{"compound": "TiNbRu2", "space_group": "P4/mmm", "method": "TPSS", "theoretical band gap [eV]": 0.00}
{"compound": "ordered WS₁.₂₅Se₀.₇₅", "space_group": "Cm, monoclinic", "system": "50% unlike-species pairs, Cm ordering", "method": "PBE+D3(BJ)", "theoretical band gap [eV]": 0.85}